cubic barium titanate in No. 221, Ti 2p core level, reference: titanium, in space group 194 / r2SCAN / E_B measured from E_VBM: 455.47 eV / XPS chemical shift: 1.67 eV / core-level shift excluding final-state screening: 0.12 eV / BE shift due to core-hole screening: 1.55 eV
intermetallic Ba4Cd3Tl in No. 139 / r2SCAN / L*: 83 / redness (a*): -2 / color parameter b*: 1 / CIE 1976 a,b chroma: 2
Ac5O4(TeO3)2I3 in C2/m / r2SCAN / energy above the convex hull: 0.0 meV atom⁻¹ / cohesion energy: 5.45 eV per atom / theoretical density: 7.09 g/cm³ / formation energy with SOC: -2.724 eV per atom
La2CuGa10 in I4/mmm / r2SCAN / free-carrier plasma energy without interband screening: 4.56 eV / minimum Drude plasma frequency over polarization directions: 1.97 eV / lowest volume plasmon energy E_p: 13.61 eV / negative of the ratio of the real to the imaginary part of the permittivity at 633 nm: 0.16 / fraction of incident sunlight absorbed by an opaque specimen: 35 % / light transmittance τ_v of a 10 nm layer: 14 %
intermetallic Ba4Au9In13 in No. 187 / r2SCAN / Fermi-level density of states g(E_F) in the presence of SOC: 0.40 per eV per atom
nickel niobium nitride NiNb2N3 in No. 189 / r2SCAN / volume: 10.8 Å^3/atom
zinc-blende lead telluride / LDA / highest zone-center phonon frequency of the computed cell: 108.7 cm-1
Pd3Si2 in R-3m, -1.2% biaxial strain in the (0001) plane / PBEsol / lowest ω_opt(Γ) (< 0 if imaginary): 62.75 cm-1
barium lanthanum sulfide Ba3LaS4 in No. 65 / r2SCAN+rVV10 / reflectance (λ = 450 nm): 13 % / reflectance (λ = 550 nm): 8 % / reflectance (λ = 633 nm): 5 % / reflectance (λ = 650 nm): 5 %
barium niobium oxide Ba3Nb16O23 in No. 65 / r2SCAN / theoretical density: 6.90 g/cm³ / energy relative to competing phases: -6 meV atom⁻¹ / cohesion energy: 6.78 eV per atom / electronic DOS g(E_F): 0.17 per eV per atom
intermetallic Sr3In2Sn2 in No. 12 / r2SCAN / V_zz(In): -2.10 ×10²¹ V/m² / asymmetry parameter of the electric field gradient at In: 0.80 / absolute value of the nuclear quadrupole coupling constant of indium: 39.2 MHz / highest ν_NQR(In): 6.19 MHz / V_zz(Sn): 15.4 ×10²¹ V/m² / asymmetry parameter of the electric field gradient at Sn: 0.68
C15H23NO5 in No. 1 / r2SCAN+rVV10 / average partial charge on carbon by Bader partitioning: 0.39 e / average partial charge on hydrogen by Bader partitioning: 0.06 e / average partial charge on oxygen by Bader partitioning: -1.17 e / average partial charge on nitrogen by Bader partitioning: -1.33 e
magnesium zinc palladium fluoride MgZnPdF6 in No. 163 / r2SCAN / V_zz(Mg): 0.47 ×10²¹ V/m² / asymmetry parameter of the electric field gradient at Mg: 0.00 / absolute value of the nuclear quadrupole coupling constant of magnesium: 2.26 MHz / highest ν_NQR(Mg): 0.677 MHz / V_zz(Zn): 1.65 ×10²¹ V/m² / asymmetry parameter of the electric field gradient at Zn: 0.00
bismuth oxide Bi4O7 in No. 2, carbon atom occupying an oxygen lattice site (C_O), site 2i at 0.11 0.91 0.77 / r2SCAN with HSE06 band edges (remark: further charges may be stable) / number of unpaired electrons in the +2 charge state: 0.00 / number of unpaired electrons in the +1 charge state: 1 / number of unpaired electrons in the 0 charge state: 0.00
chalcopyrite copper aluminum disulfide, +2% biaxial strain in the (110) plane / HSE06+BSE / reflectance at 589 nm: 19.47 % / refractive index at 589 nm: 2.579; vs observed: unstrained CuAlS2 (chalcopyrite, I-42d): refractive index 2.4
intermetallic TiCoNiAl in No. 93 / HSE06 (remark: doubtful: it includes the strain energy of another functional's geometry) / heat of formation: -0.38 eV per atom
Th(AsO4)Cl in No. 12 / r2SCAN / DOS effective mass m_d* of the conduction band: 4.0 m_e / N_c at 300 K: 2e+20 cm⁻³ / CB1–CB2 separation: 0.46 eV / hole effective mass m_p*: 1.8 m_e / effective hole mass for density of states calculations: 9.1 m_e / effective density of states in the valence band at 300 K: 6.9e+20 cm⁻³
crystalline W3TaC4 on amorphous HfO2 with 7 O/nm² between them / r2SCAN (remark: a learned potential made the glass) / workfunction of the detached gate metal: 5.515 eV
CaMg2Sb2(0001) contacted by Mo(111) / r2SCAN+rVV10 with HSE06 band edges (remark: this method failed a lab check: a barrier's change between two metals on one substrate) / electron injection barrier: 0.185 eV / hole injection barrier: 0.989 eV
intermetallic Y4Cu2ZnAl in No. 166 / r2SCAN / heat of formation: -0.30 eV per atom
intermetallic MgPtZn4 in No. 216 / r2SCAN / V_zz(Mg): 0.00 ×10²¹ V/m² / V_zz(Pt): 0.00 ×10²¹ V/m² / V_zz(Zn): -2.66 ×10²¹ V/m² / asymmetry parameter of the electric field gradient at Zn: 0.00 / absolute value of the nuclear quadrupole coupling constant of zinc: 7.86 MHz / highest ν_NQR(Zn): 2.36 MHz
alpha-Na2MgPb / r2SCAN+SOC (remark: The undoped crystal's own electrons and holes change the coefficient by 10 μV/K or more up to 10²⁰ per cm³ at 300 K, up to 10²⁰ at 600 K and up to 10²⁰ at 900 K, and the second set's often at heavier doping and lower temperature too. Those values, of which some even have their sign reversed, hang on the overlap, and on giving electrons and holes the same relaxation time. r2SCAN can close a real gap. HSE06 gives these bands no gap) / intrinsic a-axis thermopower at 300 K: 8 uV/K / intrinsic a-axis thermopower at 600 K: 8 uV/K / intrinsic a-axis thermopower at 900 K: -2 uV/K / Seebeck coefficient S_c of the undoped material at 300 K: -57 uV/K / Seebeck coefficient S_c of the undoped material at 600 K: -112 uV/K / Seebeck coefficient S_c of the undoped material at 900 K: -161 uV/K
lead niobium sulfide PbNb3S6 in No. 193 / r2SCAN / first-neighbor distance r(Nb–S): 2.48 angstrom / first-neighbor distance r(Pb–S): 2.93 angstrom
delta-germanium disulfide / r2SCAN+rVV10 / ratio of bulk to shear moduli (K/G): 1.42 / longitudinal wave velocity: 3.33 km/s / speed of sound (transverse waves): 2.01 km/s / mean sound velocity v_m: 2.22 km/s / T_D: 230 K / minimum lattice thermal conductivity: 0.49 W/m·K; vs observed: GeS2 (amorphous): Debye temperature 170 K (low-temperature limit)